First-principles data

| compound | symmetry | functional | result |
|---|---|---|---|
| monoclinic Cu2ZnSiSTe3 | No. 8 | PBEsol | conventional cell volume (Z = 2) 377.6 Å³ |
| rhombohedral Al2(CN2)3 | No. 167 | r2SCAN+rVV10 | volume of the unit cell (hexagonal axes) 693.7 Å³; number of formula units Z 6 |